1. CoGa on AlAs(001): DFT (r2SCAN) interfacial energy 1.10 J m⁻²
2. Bi4Te3Se3 (Cm): r2SCAN+rVV10 and r2SCAN frequency of the most intense IR-active phonon 73 cm-1, integrated IR intensity (strongest peak) 1575 km/mol, total infrared absorption intensity 4751 km/mol, maximum polar-mode LO frequency ωLO 165 cm-1